Calculated properties

[r²SCAN+rVV10] trigonal LaY2Sb3 (P-3m1): V_zz(La) = 0.50 ×10²¹ V/m², La-site field-gradient asymmetry parameter = 0.00, magnitude of e²qQ/h at the La site = 2.49 MHz, highest pure quadrupole resonance frequency of lanthanum = 0.533 MHz, V_zz(Y) = -0.08 ×10²¹ V/m², Y-site field-gradient asymmetry parameter = 0.00
[r²SCAN] cubic U6Fe16Si7C (Fm-3m): V_zz(C) = 0.00 ×10²¹ V/m²
[r²SCAN] monoclinic VO(SeO4) (C2/c): V_zz(V) = -4.40 ×10²¹ V/m², V-site field-gradient asymmetry parameter = 0.38, magnitude of e²qQ/h at the V site = 5.53 MHz, highest pure quadrupole resonance frequency of vanadium = 1.17 MHz, V_zz(Se) = -3.01 ×10²¹ V/m², Se-site field-gradient asymmetry parameter = 0.91
[r²SCAN] GeP7 (P21/c): V_zz(Ge) = -10.4 ×10²¹ V/m², Ge-site field-gradient asymmetry parameter = 0.36, magnitude of e²qQ/h at the Ge site = 49.1 MHz, highest pure quadrupole resonance frequency of germanium = 8.09 MHz
[r²SCAN] orthorhombic YZr2 (Cmcm): V_zz(Y) = -4.88 ×10²¹ V/m², Y-site field-gradient asymmetry parameter = 0.96, V_zz(Zr) = 3.26 ×10²¹ V/m², Zr-site field-gradient asymmetry parameter = 0.44, magnitude of e²qQ/h at the Zr site = 13.9 MHz, highest pure quadrupole resonance frequency of zirconium = 4.02 MHz
[r²SCAN] monoclinic Ba3UO6 (P21/c): V_zz(U) = 13.0 ×10²¹ V/m², U-site field-gradient asymmetry parameter = 0.74
[r²SCAN] tetragonal Ba2Au3Sn4Bi (P-4m2): V_zz(Ba) = -3.23 ×10²¹ V/m², Ba-site field-gradient asymmetry parameter = 0.37, magnitude of e²qQ/h at the Ba site = 18.5 MHz, highest pure quadrupole resonance frequency of barium = 9.43 MHz, V_zz(Bi) = -40.9 ×10²¹ V/m², Bi-site field-gradient asymmetry parameter = 0.00
[r²SCAN] K4RaH6 (Cmcm): V_zz(Ra) = -12.5 ×10²¹ V/m², Ra-site field-gradient asymmetry parameter = 0.25
[r²SCAN] tetragonal TaMnIrZn (I-4m2): V_zz(Zn) = -0.98 ×10²¹ V/m², Zn-site field-gradient asymmetry parameter = 0.29, magnitude of e²qQ/h at the Zn site = 2.90 MHz, highest pure quadrupole resonance frequency of zinc = 0.857 MHz
[r²SCAN+rVV10] trigonal Gd2SnI2 (P-3m1): V_zz(Gd) = 0.56 ×10²¹ V/m², Gd-site field-gradient asymmetry parameter = 0.00, magnitude of e²qQ/h at the Gd site = 17.2 MHz, highest pure quadrupole resonance frequency of gadolinium = 8.62 MHz, V_zz(Sn) = -0.84 ×10²¹ V/m², Sn-site field-gradient asymmetry parameter = 0.00
[r²SCAN] brannerite-type magnesium metavanadate (C2/m): V_zz(Mg) = -1.88 ×10²¹ V/m², Mg-site field-gradient asymmetry parameter = 0.78, magnitude of e²qQ/h at the Mg site = 9.04 MHz, highest pure quadrupole resonance frequency of magnesium = 2.48 MHz, V_zz(V) = 5.59 ×10²¹ V/m², V-site field-gradient asymmetry parameter = 0.34
[r²SCAN+rVV10] monoclinic Hg2In2ThI6 (C2/m): V_zz(In) = 4.17 ×10²¹ V/m², In-site field-gradient asymmetry parameter = 0.84, magnitude of e²qQ/h at the In site = 77.8 MHz, highest pure quadrupole resonance frequency of indium = 12.2 MHz, V_zz(Th) = -5.25 ×10²¹ V/m², Th-site field-gradient asymmetry parameter = 0.67